Calculated properties

BiSc3Te2 in Cmcm, spin-orbit: if heavy by the Boltzmann equation for a metal (on r²SCAN's electron-phonon coupling, with PBEsol's spin-orbit correction) -> intrinsic (phonon-limited) resistivity ρ_e-ph at T = 300 K (r²SCAN plus SOC correction, if any) 31.39 uOhm cm, phonon-limited resistivity at 300 K along the most conductive direction (r2SCAN, with any spin-orbit correction) 22.43 uOhm cm, resistivity along the most resistive direction divided by that along the least resistive (r²SCAN, any spin-orbit correction included) 1.76, electron λ_mfp (300 K, r2SCAN, any SOC correction applied) 7.5 nm, electron mean free time in the Drude model at 300 K 17.1 fs, 300 K resistivity of 8-nm-wide square nanowires from r2SCAN, corrected for spin-orbit interaction where applicable 39.0 uOhm cm